First-principles data

Compound; Space group; Case; Method; Remark; Result
monoclinic Ba2Nb6O15(TeO3)2(20-1) surface; #12; outermost layer half a layer of O, subsurface O; r2SCAN; -; surface energy 0.73 J/m2
Te4O6ClF3; P1; -; r2SCAN+D3(BJ); doubtful; hole mass (harmonic mean over directions) 2.937 m_e
ferroelectric orthorhombic HfO2; -; vacancy–Al defect pair (V_O–Al_Hf); PBE0; -; "binding energy (positive if they attract) (Al_Hf(0) + v_O(+2) → Al_Hf–v_O(+2)) 0.88 eV; binding energy (positive if they attract) (Al_Hf(-1) + v_O(+2) → Al_Hf–v_O(+1)) 1.24 eV; binding energy (positive if they attract) (Al_Hf(-1) + v_O(+1) → Al_Hf–v_O(0)) 0.85 eV; binding energy (positive if they attract) (Al_Hf(-1) + v_O(0) → Al_Hf–v_O(-1)) 0.31 eV"
tetragonal SnGe2Si; #122; -; r2SCAN with spin–orbit coupling; The undoped crystal's own electrons and holes change the coefficient by 10 μV/K or more up to 10¹⁸ per cm³ at 600 K and up to 10¹⁹ at 900 K, and the second set's often at heavier doping and lower temperature too. Those values, of which some even have their sign reversed, hang on the gap, and on giving electrons and holes the same relaxation time. r2SCAN usually makes a gap too narrow. HSE06 gives these bands a gap of 0.92 eV; "undoped Seebeck coefficient (a, 300 K) -425 μV/K; undoped Seebeck coefficient (a, 600 K) -253 μV/K; undoped Seebeck coefficient (a, 900 K) -184 μV/K; undoped Seebeck coefficient (c, 300 K) -229 μV/K; undoped Seebeck coefficient (c, 600 K) -116 μV/K; undoped Seebeck coefficient (c, 900 K) -80 μV/K"